DFT results

Task: estimate the DFT-r2SCAN result for XeCl2 (space group #72).
Answer: theoretical density 2.62 g/cm^3, energy above the convex hull of competing phases 12 meV/atom and cohesion energy 0.94 eV per atom

Q: What does DFT-r2SCAN give for LiGdPb (space group #186)?
A: The theoretical density is 8.40 g/cm^3, the energy above the convex hull of competing phases is -74 meV/atom, the cohesion energy is 3.44 eV per atom and the density of states at the Fermi energy is 0.13 per eV per atom.

Q: What does r2SCAN+rVV10 give for PbF3 (space group #67)?
A: The theoretical density is 7.70 g/cm^3 and the cohesion energy is 3.79 eV per atom.

Q: What does r2SCAN+rVV10 give for RbY2CuS6 (space group #12)?
A: The theoretical density is 3.75 g/cm^3, the energy above the convex hull of competing phases is 30 meV/atom and the cohesion energy is 4.73 eV per atom.

Task: estimate the DFT-r2SCAN result for Y2Rh3Si5 (space group #15).
Answer: theoretical density 6.40 g/cm^3, energy above the convex hull of competing phases -25 meV/atom, cohesion energy 5.82 eV per atom and density of states at the Fermi energy 0.38 per eV per atom

Q: What does DFT-r2SCAN give for BiSc3Te3 (space group #11)?
A: The theoretical density is 5.77 g/cm^3, the energy above the convex hull of competing phases is 27 meV/atom and the cohesion energy is 4.27 eV per atom.

Q: What does DFT-PBE give for NaNb2H7 (space group #63)?
A: The theoretical density is 4.38 g/cm^3, the energy above the convex hull of competing phases is -7 meV/atom, the cohesion energy is 3.29 eV per atom and the density of states at the Fermi energy is 0.21 per eV per atom.

Q: What does DFT-r2SCAN give for Rb2TiO3 (space group #107)?
A: The theoretical density is 4.11 g/cm^3, the energy above the convex hull of competing phases is 181 meV/atom and the cohesion energy is 4.89 eV per atom.